- Bi₃InS₂Te₄ in R3m: PET-OMat-S+D3(BJ) (machine-learned potential) unit cell volume (hexagonal axes) 888.7 Å³, number of atoms in the cell 30, volume per atom 29.62 Å³
- vacancy-ordered double perovskite Cs₂PbCl₆ in Fm3̄m: PET-MAD-S 1.6 (machine-learned potential) unit cell volume 1171 Å³, number of formula units Z 4